Simulation summary

formula, space group, case, functional, resistivity's change with a tenth of the assumed scattering rate [%], paramagnet's electronic thermal conductivity at 600 K by DMFT [W/(m K)]
MgFeGe, "P4/nmm, #129", "double counting: fixed, bands: r2scan, kelvin: 600", r2SCAN+DMFT at 600 K with a fixed double counting, 3, 6.0